PtSnSe (Pca21) | r2SCAN | volume of the unit cell (Z = 4) 252.0 Å³
In3GaTeSe2S (#10) | rev-vdW-DF2 | volume of the unit cell 470.2 Å³ | number of atoms in the cell 16
Hf3SnO8 (#12) | r2SCAN | unit cell volume (Z = 2) 299.1 Å³ | volume per atom 12.46 Å³
SrF2 (Pmc21) | PBE | cell volume (6 atoms) 106.8 Å³
Cu5CoO4 (#41) | PBE+U | unit cell volume 499.6 Å³ | number of atoms in the cell 40
In7Sn2 (#162) | AM05 | unit cell volume (9 atoms) 232.4 Å³ | volume per atom 25.82 Å³
Na2Nb2TeS3 (#160) | r2SCAN | unit cell volume (hexagonal axes) 468.7 Å³ | number of atoms in the cell 24
NbRuSb half-Heusler | LDA+SOC | unit-cell volume 225.4 Å³ | number of formula units Z 4
TaVC2 (#166) | r2SCAN | volume of the unit cell (hexagonal axes) 121.6 Å³ | number of atoms in the cell 12 | volume per atom 10.13 Å³
V3(BO3)2 (#58) | r2SCAN+U | unit cell volume (22 atoms) 218.9 Å³ | volume per atom 9.950 Å³
MgCo2Sn (#225) | PBE | volume of the unit cell 228.5 Å³ | number of atoms in the cell 16
K3ErY2Se6 (C2/m) | r2SCAN+rVV10 | unit-cell volume (Z = 2) 679.7 Å³ | volume per atom 28.32 Å³
Mg2SiO4 (magnesium orthosilicate) (#36) | HSE06 | unit cell volume (Z = 4) 242.2 Å³ | volume per atom 8.650 Å³
AcOCl (actinium oxychloride) (#129) | rev-vdW-DF2 | unit cell volume (Z = 2) 127.6 Å³
ordered In0.5Ga0.5S (#160) | PBEsol+D3(BJ) | unit-cell volume (hexagonal axes, 12 atoms) 267.6 Å³ | volume per atom 22.30 Å³
LuIrPo (#216) | r2SCAN+rVV10 | unit cell volume 281.6 Å³ | number of atoms in the cell 12
SnGeO4 (#109) | PBEsol | unit-cell volume 259.6 Å³ | number of formula units Z 4
LaGe (lanthanum monogermanide) (#11) | PBEsol | volume of the unit cell 103.9 Å³ | number of atoms in the cell 4
GeLu2TiO6 (R3) | optB88-vdW | unit-cell volume (hexagonal axes, 30 atoms) 398.8 Å³
InGaAlN3 (#9) | PBEsol | volume of the unit cell (Z = 4) 293.1 Å³ | volume per atom 12.21 Å³
Ca2AgGa (#225) | LDA | unit cell volume (Z = 4) 363.4 Å³
AlB2-type yttrium disilicide | LDA | unit cell volume 54.42 Å³ | number of atoms in the cell 3
Ga6AsSb5 (#6) | PBEsol | conventional cell volume (12 atoms) 330.5 Å³
CoNiCu4 (#123) | PBEsol | cell volume V 65.88 Å³ | number of formula units Z 1
ordered Ga0.25Al0.75N (#31) | HSE06 | cell volume V (16 atoms) 169.9 Å³
SnSi6 (#11) | r2SCAN | cell volume 1527 Å³ | number of atoms in the cell 70 | volume per atom 21.82 Å³
Ni(NH3)2I2 (diamminenickel(II) iodide) (#12) | r2SCAN+rVV10 | conventional cell volume (Z = 2) 296.6 Å³
epsilon-Cu3Sn (#63) | LDA | unit cell volume 1067 Å³ | number of formula units Z 20
InS (indium monosulfide) (#187) | PBE+D3(BJ) | volume of the conventional unit cell (8 atoms) 209.4 Å³
ScCuO2 (#156) | SevenNet-l3i5 (machine-learned potential) | unit cell volume 47.83 Å³ | number of atoms in the cell 4
Ta3VN4 (#187) | SevenNet-0+D3(BJ) (machine-learned potential) | unit cell volume 82.83 Å³ | number of formula units Z 1
Th3GeO4 (#166) | r2SCAN | volume of the conventional unit cell (hexagonal axes, 24 atoms) 430.1 Å³